Calculated properties

- Au14CuGe (gold copper germanide) [No. 38], neutral gold vacancy (V_Au) (site 3 of 7), pure-element reservoirs, 32-atom supercell: HSE06 (remark: doubtful: it includes the strain energy of another functional's geometry) ΔEf 0.41 eV
- CdAlInSeTe3 [No. 1]: PET-OMat-S+D3(BJ) (machine-learned potential) formation energy from the elements -0.43 eV atom⁻¹
- intermetallic SrYSn6 [No. 123]: r2SCAN reflectivity (450 nm) 71 %, reflectivity (550 nm) 78 %, reflectivity (633 nm) 79 %, reflectivity (650 nm) 80 %
- intermetallic Sr2Pd4Ga3Al [No. 115]: r2SCAN (remark: metallic, and in good metals electrons carry most of the heat) electronic thermal conductivity κe at room temperature estimated using the Wiedemann-Franz law 25 W/mK, Pugh's ratio B/G 4.23, vl 4.05 km/s, transverse sound velocity 1.72 km/s, vm 1.94 km/s, θD 213 K, minimum lattice contribution to the thermal conductivity 0.57 W/mK
- intermetallic YMg4Ag2 [No. 136]: r2SCAN Y 4d PDOS at EF (states/eV/Y atom) 1.54, Ag 4d PDOS at EF (states/eV/Ag atom) 0.032
- CsCu3SSe [No. 156]: r2SCAN lowest optical phonon frequency at Γ (imaginary shown as negative) 58.67 1/cm, mean high-frequency relative permittivity 4.922, static refractive index n(0) averaged over directions 2.219
- TiNi6Cu [P4/mmm], (100) surface: r2SCAN surface formation energy 2.47 J m-2
- C28H16Br4N4 [No. 2]: r2SCAN+rVV10 formation energy from the elements 0.12 eV atom⁻¹